## orthorhombic Li2PdPb2 (Fddd, orthorhombic)
r²SCAN results
convex hull distance ΔE_hull: 5 meV per atom
E_coh per atom: 2.96 eV/atom
N(E_F): 0.36 per eV per atom
unrenormalized Sommerfeld coefficient γ_0: 4.30 mJ/(mol K²)
density ρ: 8.25 g/cc
formation energy E_f calculated with spin–orbit coupling (SOC): -0.390 eV/atom